Formula  Symmetry  Theory  Volume of the conventional unit cell (48 atoms) [Å³]
Mg₃CdF₈  Amm2  SevenNet-l3i5 (machine-learned potential)  599.7